First-principles data

Within r²SCAN, AgMg$_{4}$Sc$_{5}$ (P4/mmm, No. 123) is found to have a theoretical bandgap of 0.00 eV.
alpha-VCuO$_{3}$ was studied in DD-r2SCANH with spin-orbit coupling, where its theoretical bandgap equals 1.02 eV.
Within LDA, Al$_{3}$NiPtZnZr$_{3}$ (P$\bar{6}$, No. 174) is found to have a theoretical bandgap of 0.00 eV.
Within HSE06, LiCu3H4 (Pmn21) is found to have a theoretical bandgap of 2.22 eV.